Simulation summary

Zn9GaAl2 [P4/mmm] by r²SCAN → reflectivity for light of wavelength 450 nm 78 %, reflectivity for light of wavelength 550 nm 74 %, reflectivity for light of wavelength 633 nm 92 %, reflectivity for light of wavelength 650 nm 94 %
intermetallic ZrAgAuZn [F-43m, No. 216] by r²SCAN → average Zr Bader charge 1.70 e, average Ag Bader charge -0.59 e, average Au Bader charge -1.31 e, average Zn Bader charge 0.21 e
cobalt vanadium oxide (Co2V2O7) [C2/m, No. 12] by HSE → calculated energy gap 2.63 eV
intermetallic Ti4ZnGa11 [P4mm, No. 99] by r²SCAN → abs. cross section per particle volume (small sphere in water, 400–700 nm) 9.3 μm²/μm³, abs. cross section per particle volume (small sphere in water, 700–1350 nm) 3.8 μm²/μm³
indium aluminum bismuth antimonide (InAl4BiSb4) [Cm, No. 8] by r2SCAN+rVV10 (remark: doubtful: it includes the strain energy of another functional's geometry) → E_f -0.16 eV atom⁻¹
Br6 K2 Se1(101) surface [P4/mnc, No. 128], top layer Br, then KBr by r2SCAN+rVV10 → direction-averaged surface stress (tensile positive) 0.0 N/m
Be1 Cu2 S4 Si1(101) surface [I-42m, No. 121], top layer half a plane of Be, then S, from the bulk band edges by HSE → conduction band minimum below the vacuum level 3.66 eV
cesium copper titanium telluride (Cs2Cu2TiTe4) [C222, No. 21] by r2SCAN+rVV10 → compression modulus 28 GPa
lithium thallium oxide (Li5TlO4) [P42/nmc, No. 137], N dopant on an O site (NO), site 8g at 0.25 0.64 0.02 by r2SCAN with HSE06 band edges → (0/-) acceptor level above the valence band 2.21 eV, (0/-) acceptor level below the conduction band 1.10 eV
γ-GaSe, electrons as charge carriers by r2SCAN + SOC → (S²σ/τ)_max at T = 300 K 22 ×10¹⁰ W/(m K² s), (S²σ/τ)_max at T = 600 K 57 ×10¹⁰ W/(m K² s), (S²σ/τ)_max at T = 900 K 93 ×10¹⁰ W/(m K² s)
Ba2 Ca1 Cu2 O6 Zn1 [P4/mmm, No. 123] by r²SCAN → in-plane electron effective mass m*_ab 0.61 m_e
chromium cobalt boride (Cr2Co21B6) [Fm-3m, No. 225] by r2SCAN + SOC → chromium orbital moment m_orb for S ∥ a 0.002 μ_B
intermetallic Fe3CoPt12 [P4/mmm, No. 123] by r²SCAN → Fe 3d contribution to N(E_F) in states per eV per Fe atom 0.37, Co 3d contribution to N(E_F) in states per eV per Co atom 0.46, Pt 5d contribution to N(E_F) in states per eV per Pt atom 0.78
As1 B2 Fe5 [I4/mcm, No. 140] by r²SCAN → V/N 10.3 A^3/atom
C18H24CdN10O6 [P-1, No. 2] by r2SCAN+rVV10 shifted to the HSE06 gap → n(0) 1.70, ion-clamped dielectric constant 2.88, n(589 nm) 1.73, long-wavelength birefringence 0.176, birefringence at a wavelength of 589 nm 0.192, Abbe value 36
intermetallic Ta4NiCo [I422, No. 97], +0.5% uniaxial strain along [001] by HSE → lowest optical phonon frequency at Γ (imaginary shown as negative) -38.33 cm-1
C7H13CoN6 [P21/m, No. 11] by r2SCAN+rVV10 → Co 3d electron count per atom (filled states) 7.5, DOS-weighted average of E − E_VBM over occupied Co 3d states -1.19 eV, C 2p electron count per atom (filled states) 2.7, DOS-weighted average of E − E_VBM over occupied C 2p states -4.03 eV, N 2p electron count per atom (filled states) 3.8, DOS-weighted average of E − E_VBM over occupied N 2p states -3.58 eV
intermetallic Mg2CuAu4In [R-3m, No. 166] by r²SCAN → Re ε_r at 633 nm wavelength -18, ε_2 at 633 nm 21
strontium vanadium oxide (Sr3VO6) [Cmc21, No. 36] by r²SCAN → calculated energy gap 1.38 eV
cesium silver gold hydride (Cs2AgAuH6) [I4/mmm, No. 139] by r²SCAN → calculated lowest direct bandgap including spin-orbit interaction 2.85 eV
Ag1 Cu1 Ge1 Hg1 Se4 [Aem2, No. 39] by GGA-PBEsol → N(E) within ~0.4 eV of E_F 0.283 states/eV per atom, total energy with respect to the I-4-ordered phase 36.98 meV per atom
zinc chromium tin fluoride (ZnCrSnF6) [Cc, No. 9] by r2SCAN+U → abs(m_spin) on Cr (SOC) 3.06 μ_B, total spin moment (SOC included) 4.00 μB per formula unit
K2Pu2ZrSe6 [C2/m] by r2SCAN+rVV10 shifted to the HSE06 gap → calculated absorption onset relative to the band gap 0.90 eV, direct absorption onset at α = 10 μm⁻¹ 2.56 eV, α_direct at λ = 589 nm 0.051 per μm, ideal solar cell efficiency for a 0.5 μm thick absorber with direct absorption only 9.6 %
Cd3 Mg2 S4 Te1 [I-4m2, No. 119], S monovacancy (VS), site 4f at 0 0.5 0.64 by DD-RSH-CAM (remark: further charges may be stable) → (2+/0) transition level above the valence band 1.05 eV, (2+/0) transition level below the conduction band 1.26 eV
Ca6IrAu2 [P21/c] by r²SCAN → E_f -0.51 eV atom⁻¹
VO2(M2) [C2/m, No. 12] by r2SCAN+U → E above hull 9 meV per atom, density ρ 4.65 g/cc; vs observed: density = 4.05 g/cm³ (VO2(B))
calcium nickel boride (CaNi3B2) [P6422, No. 181] by r²SCAN → mean imaginary part of the interband dielectric function from 800 to 2500 nm 39
ScIrSn [F-43m] by GGA-PBEsol → V/N 20.9 A^3/atom
barium gallium germanide (BaGa3Ge) [I4mm, No. 107] by r²SCAN → ω_p 4.67 eV, v_F,rms 9.89 ×10⁵ m/s, ρλ 23.8 ×10⁻¹⁶ Ω m², minimum plasma frequency 1.85 eV, ħω_p (max) 5.56 eV, figure of merit ρλ along the optimal transport axis 17.2 ×10⁻¹⁶ Ω m²
intermetallic ScHf2Zr3 [P-62m, No. 189] by r²SCAN → average Sc Bader charge 1.22 e, average Hf Bader charge -0.63 e, average Zr Bader charge 0.04 e
vanadium tungsten oxide (V2W2O11) [P-1, No. 2] by r2SCAN+D4 → V/N 12.8 A^3/atom
Zn2InAl2, (100) film, about 10 Å thick (on the ordered crystal's own axes), with Tl for the outermost In by HSE → N(E) within ~0.2 eV of E_F 0.337 states/eV per atom